First-principles data

| Crystal | Space group | Theory | Remark | Enthalpy of formation [eV/atom] |
|---|---|---|---|---|
| KRbTe | F-43m | WC | - | -1.10 |
| ordered PdGe0.4Si0.6 | P4/mmm, no. 123 | rev-vdW-DF2 | - | -0.29 |
| Zn4MnO5 | I-4, no. 82 | r2SCAN+U | - | -1.74 |
| Au2ZrTe3 | C2/m, no. 12 | r2SCAN+rVV10 | - | -0.53 |
| ordered Sn0.25Ge0.375Si0.375 | Cm, no. 8 | DFT (LDA) | - | 0.08 |
| KPaBr5 | C2/c | r2SCAN+rVV10 | - | -1.74 |
| Mn3Ni3AsP2 | P-62m, no. 189 | DFT-r2SCAN | - | -0.54 |
| LiTl2AcCl6 | P2_1/c, no. 14 | r2SCAN+rVV10 | - | -2.02 |
| Ti5VC3 | P31m, no. 157 | TPSS | doubtful: it includes the strain energy of another functional's geometry | -0.64 |
| Cd2Mg4S5Se | P3m1, no. 156 | WC | doubtful: it includes the strain energy of another functional's geometry | -1.15 |
| ordered Mg0.5Cd0.5Se | I-42d, no. 122 | PBEsol+D3(BJ) | doubtful: it includes the strain energy of another functional's geometry | -0.81 |
| Y2Rh3PdGa4 | P-4m2, no. 115 | DFT-r2SCAN | - | -0.86 |